First-principles data

KVH2Cl8 (No. 2) / r²SCAN+rVV10 / vibrational entropy at 50 K: 74 J/(mol K) / vibrational entropy at 100 K: 170 J/(mol K) / vibrational entropy at 200 K: 313 J/(mol K) / vibrational entropy at 298 K: 413 J/(mol K) / vibrational entropy at 600 K: 601 J/(mol K) / vibrational entropy at 1000 K: 745 J/(mol K)
ordered ZnSe0.875S0.125 (No. 216) / r2SCAN / vibrational entropy at 50 K: 8.8 J/(mol K) / vibrational entropy at 100 K: 25.2 J/(mol K) / vibrational entropy at 200 K: 52.2 J/(mol K) / vibrational entropy at 298 K: 70.4 J/(mol K) / vibrational entropy at 600 K: 104.2 J/(mol K) / vibrational entropy at 1000 K: 129.4 J/(mol K)
Mg2NiNb2O8 (C2/c) / r²SCAN+U / vibrational entropy at 50 K: 8 J/(mol K) / vibrational entropy at 100 K: 42 J/(mol K) / vibrational entropy at 200 K: 133 J/(mol K) / vibrational entropy at 298 K: 218 J/(mol K) / vibrational entropy at 600 K: 410 J/(mol K) / vibrational entropy at 1000 K: 567 J/(mol K)
CoSbS (No. 198) / r2SCAN / vibrational entropy at 50 K: 4.2 J/(mol K) / vibrational entropy at 100 K: 19.2 J/(mol K) / vibrational entropy at 200 K: 52.5 J/(mol K) / vibrational entropy at 298 K: 78.0 J/(mol K) / vibrational entropy at 600 K: 127.5 J/(mol K) / vibrational entropy at 1000 K: 165.0 J/(mol K)
CaAg2MgF6 (No. 14) / r2SCAN / vibrational entropy at 50 K: 38 J/(mol K) / vibrational entropy at 100 K: 103 J/(mol K) / vibrational entropy at 200 K: 216 J/(mol K) / vibrational entropy at 298 K: 300 J/(mol K) / vibrational entropy at 600 K: 463 J/(mol K) / vibrational entropy at 1000 K: 587 J/(mol K)
Ca4As2Te (No. 227) / r²SCAN+rVV10 / vibrational entropy at 50 K: 36.4 J/(mol K) / vibrational entropy at 100 K: 98.0 J/(mol K) / vibrational entropy at 200 K: 195.3 J/(mol K) / vibrational entropy at 298 K: 260.4 J/(mol K) / vibrational entropy at 600 K: 379.4 J/(mol K) / vibrational entropy at 1000 K: 467.6 J/(mol K)
La4Pb3 (No. 220) / r2SCAN / vibrational entropy at 50 K: 75.6 J/(mol K) / vibrational entropy at 100 K: 170.1 J/(mol K) / vibrational entropy at 200 K: 283.5 J/(mol K) / vibrational entropy at 298 K: 352.1 J/(mol K) / vibrational entropy at 600 K: 473.2 J/(mol K) / vibrational entropy at 1000 K: 562.1 J/(mol K)
Na3B20 (Cmmm) / r2SCAN / vibrational entropy at 50 K: 7 J/(mol K) / vibrational entropy at 100 K: 41 J/(mol K) / vibrational entropy at 200 K: 136 J/(mol K) / vibrational entropy at 298 K: 237 J/(mol K) / vibrational entropy at 600 K: 513 J/(mol K) / vibrational entropy at 1000 K: 770 J/(mol K)